Simulation summary

Q: What does r²SCAN+rVV10 give for AgTa4Se6S2 [C2/m]?
A: The absorption of a small sphere in water (400 to 700 nm) is 6.3 μm²/μm³ and the absorption of a small sphere in water (700 to 1350 nm) is 6.2 μm²/μm³.

Task: estimate the DFT-r2SCAN result for AlPd2Pt8 [Immm].
Answer: absorption of a small sphere in water (400 to 700 nm) 13 μm²/μm³ and absorption of a small sphere in water (700 to 1350 nm) 2.5 μm²/μm³

Q: What does DFT-r2SCAN give for AgAs2Pd8 [C2/m]?
A: The absorption of a small sphere in water (400 to 700 nm) is 20 μm²/μm³ and the absorption of a small sphere in water (700 to 1350 nm) is 5.4 μm²/μm³.

Task: estimate the DFT-r2SCAN result for Ni2RhPd [Pmmm].
Answer: absorption of a small sphere in water (400 to 700 nm) 12 μm²/μm³ and absorption of a small sphere in water (700 to 1350 nm) 2.7 μm²/μm³

Q: What does DFT-r2SCAN give for Sc2Pd2In [P4/mbm]?
A: The absorption of a small sphere in water (400 to 700 nm) is 19 μm²/μm³ and the absorption of a small sphere in water (700 to 1350 nm) is 5.2 μm²/μm³.

Q: What does DFT-r2SCAN give for IrLa2Mg4Pd [Amm2]?
A: The absorption of a small sphere in water (400 to 700 nm) is 19 μm²/μm³ and the absorption of a small sphere in water (700 to 1350 nm) is 5.8 μm²/μm³.

Q: What does DFT-r2SCAN give for Mo8Ti [I4/mmm]?
A: The absorption of a small sphere in water (400 to 700 nm) is 9.6 μm²/μm³ and the absorption of a small sphere in water (700 to 1350 nm) is 3.7 μm²/μm³.

Q: What does DFT-r2SCAN give for Mg4NiGa [I4/mcm]?
A: The absorption of a small sphere in water (400 to 700 nm) is 14 μm²/μm³ and the absorption of a small sphere in water (700 to 1350 nm) is 3.4 μm²/μm³.

Q: What does DFT-r2SCAN give for In2PPd3 [Cmcm]?
A: The absorption of a small sphere in water (400 to 700 nm) is 19 μm²/μm³ and the absorption of a small sphere in water (700 to 1350 nm) is 6.3 μm²/μm³.

Task: estimate the r²SCAN+rVV10 result for Y6BiP2Se3 [C2/m].
Answer: absorption of a small sphere in water (400 to 700 nm) 12 μm²/μm³ and absorption of a small sphere in water (700 to 1350 nm) 18 μm²/μm³